First-principles data

Formula	Space group	Case	Functional	Result
AgPbCl3	Cm, no. 8	-	r2SCAN+rVV10	ΔEf -1.07 eV per atom
La2O2(SO4)	C2/c, no. 15	neutral sulfur vacancy, S-rich	r²SCAN	Δμ_tot 0.0 Bohr magnetons
Tl2U3HfO12	R-3m, no. 166	-	r2SCAN shifted to the HSE06 gap + SOC	zero-frequency electronic refractive index 2.03; electronic contribution to the dielectric constant 4.10; optical constant n at 589 nm 2.09; double refraction at long wavelengths 0.016; Δn(589 nm) 0.003; constringence 21
SnSi6C	P3m1, no. 156	at 5 GPa	r²SCAN	lowest optical-branch frequency at the BZ center (negative for an imaginary mode) 49.55 cm^-1